Simulation summary

[PBE] Nb3Si2W [C2, #5]: unit cell volume = 382.4 Å³, number of formula units Z = 4